With r2SCAN meta-GGA, we obtain for MgCrO4 (magnesium chromate) in Cmcm an averaged LO-phonon energy E_LO of 69 meV.
Calculations on Si substituting for N in Sr3NBi in Pm-3m (1 in 7) with DFT (PBEsol) (remark: doubtful) yield a net spin magnetic moment per cell of 0.185 μ_B and a largest atomic spin magnetic moment of 0.063 μ_B.